{"compound": "Au2PdSn", "space_group": "P-6m2", "method": "MACE-MPA-0 (machine-learned potential)", "remark": "doubtful: the cell is unstable against strain in DFT", "C11 [GPa]": 66.12, "C12 [GPa]": 91.82, "C13 [GPa]": 71.83, "C33 [GPa]": 123.0, "C44 [GPa]": 23.47}
{"compound": "TaWTi2", "space_group": "#216", "method": "SevenNet-l3i5 (machine-learned potential)", "C11 [GPa]": 226.6, "C12 [GPa]": 165.8, "C44 [GPa]": -5.55}
{"compound": "BiGaS3", "space_group": "R3c", "method": "DFT-PBEsol", "remark": "doubtful: the cell is unstable against strain in DFT", "C11 [GPa]": 97.43, "C12 [GPa]": 74.43, "C13 [GPa]": 31.42, "C33 [GPa]": 67.20, "C44 [GPa]": 5.24}
{"compound": "Ag2S", "space_group": "#224", "method": "DFT-r2SCAN", "C11 [GPa]": 48.27, "C12 [GPa]": 50.96, "C44 [GPa]": -1.22}
{"compound": "SbAl3As4", "space_group": "#215", "method": "PET-MAD-S 1.6 (machine-learned potential)", "C11 [GPa]": 72.93, "C12 [GPa]": 50.49, "C44 [GPa]": -76.86}
{"compound": "HfTiSi", "space_group": "#160", "method": "PET-OMat-S (machine-learned potential)", "C11 [GPa]": 105.9, "C12 [GPa]": 109.5, "C13 [GPa]": 77.99, "C33 [GPa]": 168.1, "C44 [GPa]": 79.83}
{"compound": "Pb3NBi", "space_group": "#221", "method": "DFT-PBEsol", "remark": "doubtful: the cell is unstable against strain in DFT", "C11 [GPa]": 26.43, "C12 [GPa]": 79.47, "C44 [GPa]": 19.58}
{"compound": "HfNiGe5", "space_group": "#123", "method": "MACE-MPA-0 (machine-learned potential)", "C11 [GPa]": 116.3, "C12 [GPa]": 96.47, "C13 [GPa]": 62.93, "C33 [GPa]": 131.3, "C44 [GPa]": -20.16}
{"compound": "Pd2GeSi", "space_group": "P4/mmm", "method": "PET-OMat-S (machine-learned potential)", "C11 [GPa]": 174.0, "C12 [GPa]": 114.6, "C13 [GPa]": 82.70, "C33 [GPa]": 104.0, "C44 [GPa]": -3.03}